DFT results

DFT (r2SCAN) run on monoclinic Cu2ZrTe2S (space group C2/m, #12) finished: root-mean-square displacement of Cu along one axis at 298 K = 0.115 Å, root-mean-square displacement of Zr along one axis at 298 K = 0.090 Å, root-mean-square displacement of Te along one axis at 298 K = 0.095 Å, root-mean-square displacement of S along one axis at 298 K = 0.099 Å
DFT (r2SCAN) run on rhombohedral Ba3In(BO3)3 (space group R-3, #148) finished: root-mean-square displacement of Ba along one axis at 298 K = 0.085 Å, root-mean-square displacement of In along one axis at 298 K = 0.072 Å, root-mean-square displacement of B along one axis at 298 K = 0.080 Å, root-mean-square displacement of O along one axis at 298 K = 0.095 Å
DFT (r2SCAN) run on monoclinic SiPN3 (space group Cc, #9) finished: root-mean-square displacement of Si along one axis at 298 K = 0.053 Å, root-mean-square displacement of P along one axis at 298 K = 0.051 Å, root-mean-square displacement of N along one axis at 298 K = 0.067 Å
DFT (r2SCAN) run on cubic Fe5Al8 (space group I-43m, #217) finished: root-mean-square displacement of Fe along one axis at 298 K = 0.074 Å, root-mean-square displacement of Al along one axis at 298 K = 0.097 Å
r²SCAN+rVV10 run on rhombohedral Ca6P3N (space group R-3, #148) finished: root-mean-square displacement of Ca along one axis at 298 K = 0.109 Å, root-mean-square displacement of P along one axis at 298 K = 0.107 Å, root-mean-square displacement of N along one axis at 298 K = 0.101 Å
DFT (r2SCAN) run on tetragonal Ta4NiP (space group P4/mcc, #124) finished: root-mean-square displacement of Ta along one axis at 298 K = 0.057 Å, root-mean-square displacement of Ni along one axis at 298 K = 0.056 Å, root-mean-square displacement of P along one axis at 298 K = 0.061 Å
r²SCAN+U run on GaCrSnO6 (space group P42nm) finished: root-mean-square displacement of Ga along one axis at 298 K = 0.069 Å, root-mean-square displacement of Cr along one axis at 298 K = 0.065 Å, root-mean-square displacement of Sn along one axis at 298 K = 0.062 Å, root-mean-square displacement of O along one axis at 298 K = 0.072 Å
DFT (r2SCAN) run on cubic Co2PtS4 (space group Fd-3m, #227) finished: root-mean-square displacement of Co along one axis at 298 K = 0.072 Å, root-mean-square displacement of Pt along one axis at 298 K = 0.077 Å, root-mean-square displacement of S along one axis at 298 K = 0.076 Å
r²SCAN+U run on tetragonal AlMoO(PO4)2 (space group P4/ncc, #130) finished: root-mean-square displacement of Al along one axis at 298 K = 0.086 Å, root-mean-square displacement of Mo along one axis at 298 K = 0.078 Å, root-mean-square displacement of P along one axis at 298 K = 0.080 Å, root-mean-square displacement of O along one axis at 298 K = 0.121 Å
DFT (r2SCAN) run on tetragonal CaPtSi3 (space group I4mm, #107) finished: root-mean-square displacement of Ca along one axis at 298 K = 0.094 Å, root-mean-square displacement of Pt along one axis at 298 K = 0.070 Å, root-mean-square displacement of Si along one axis at 298 K = 0.088 Å
r²SCAN+U run on SrMgNi(PO4)2 (space group P-1) finished: root-mean-square displacement of Sr along one axis at 298 K = 0.089 Å, root-mean-square displacement of Mg along one axis at 298 K = 0.096 Å, root-mean-square displacement of Ni along one axis at 298 K = 0.075 Å, root-mean-square displacement of P along one axis at 298 K = 0.071 Å, root-mean-square displacement of O along one axis at 298 K = 0.091 Å
DFT (r2SCAN) run on La2B4O9 (space group P-1) finished: root-mean-square displacement of La along one axis at 298 K = 0.064 Å, root-mean-square displacement of B along one axis at 298 K = 0.067 Å, root-mean-square displacement of O along one axis at 298 K = 0.074 Å
r²SCAN+U+rVV10 run on CsVBr3 (space group P63/mmc) finished: root-mean-square displacement of Cs along one axis at 298 K = 0.166 Å, root-mean-square displacement of V along one axis at 298 K = 0.121 Å, root-mean-square displacement of Br along one axis at 298 K = 0.139 Å
r²SCAN+U run on defect antifluorite Li6CoO4 finished: root-mean-square displacement of Li along one axis at 298 K = 0.101 Å, root-mean-square displacement of Co along one axis at 298 K = 0.075 Å, root-mean-square displacement of O along one axis at 298 K = 0.079 Å
DFT (r2SCAN) run on hexagonal LiMg(NH3)2(BH4)3 (space group P63/m, #176) finished: root-mean-square displacement of Li along one axis at 298 K = 0.215 Å, root-mean-square displacement of Mg along one axis at 298 K = 0.143 Å, root-mean-square displacement of B along one axis at 298 K = 0.155 Å, root-mean-square displacement of N along one axis at 298 K = 0.177 Å, root-mean-square displacement of H along one axis at 298 K = 0.254 Å
r²SCAN+U run on monoclinic Sr2MnHfO6 (space group C2/m, #12) finished: root-mean-square displacement of Sr along one axis at 298 K = 0.081 Å, root-mean-square displacement of Mn along one axis at 298 K = 0.050 Å, root-mean-square displacement of Hf along one axis at 298 K = 0.052 Å, root-mean-square displacement of O along one axis at 298 K = 0.089 Å
r²SCAN+rVV10 run on monoclinic Au3F8 (space group P21/c, #14) finished: root-mean-square displacement of Au along one axis at 298 K = 0.114 Å, root-mean-square displacement of F along one axis at 298 K = 0.146 Å
DFT (r2SCAN) run on Sr2MnS3 (space group Pnma) finished: root-mean-square displacement of Sr along one axis at 298 K = 0.100 Å, root-mean-square displacement of Mn along one axis at 298 K = 0.097 Å, root-mean-square displacement of S along one axis at 298 K = 0.099 Å
r²SCAN+rVV10 run on CsPrHgSe3 (space group Cmcm) finished: root-mean-square displacement of Cs along one axis at 298 K = 0.158 Å, root-mean-square displacement of Pr along one axis at 298 K = 0.112 Å, root-mean-square displacement of Hg along one axis at 298 K = 0.144 Å, root-mean-square displacement of Se along one axis at 298 K = 0.115 Å
DFT (r2SCAN) run on beta-K2SO4-type Tl2SeO4 finished: root-mean-square displacement of Tl along one axis at 298 K = 0.204 Å, root-mean-square displacement of Se along one axis at 298 K = 0.157 Å, root-mean-square displacement of O along one axis at 298 K = 0.246 Å
r²SCAN+U run on Cr3B7O13I (space group F-43c) finished: root-mean-square displacement of Cr along one axis at 298 K = 0.071 Å, root-mean-square displacement of B along one axis at 298 K = 0.063 Å, root-mean-square displacement of O along one axis at 298 K = 0.062 Å, root-mean-square displacement of I along one axis at 298 K = 0.081 Å
DFT (r2SCAN) run on tetragonal ZrNi2Al5 (space group I4/mmm, #139) finished: root-mean-square displacement of Zr along one axis at 298 K = 0.055 Å, root-mean-square displacement of Ni along one axis at 298 K = 0.074 Å, root-mean-square displacement of Al along one axis at 298 K = 0.074 Å
r²SCAN+rVV10 run on orthorhombic K2AuP (space group Cmcm, #63) finished: root-mean-square displacement of K along one axis at 298 K = 0.163 Å, root-mean-square displacement of Au along one axis at 298 K = 0.137 Å, root-mean-square displacement of P along one axis at 298 K = 0.136 Å
r²SCAN+U run on SrMnIrO6 (space group P312) finished: root-mean-square displacement of Sr along one axis at 298 K = 0.088 Å, root-mean-square displacement of Mn along one axis at 298 K = 0.070 Å, root-mean-square displacement of Ir along one axis at 298 K = 0.066 Å, root-mean-square displacement of O along one axis at 298 K = 0.090 Å